Simulation summary

When tetragonal BaSc2AgZn (space group I4mm) is calculated with DFT (PBEsol), the unit cell volume (10 atoms) is 257.0 Å³.